Q: What does r²SCAN give for ThMn$_{2}$SiC in No. 63?
A: The cell volume is 314.2 Å³, the number of atoms in the cell is 20 and the volume per atom is 15.71 Å³.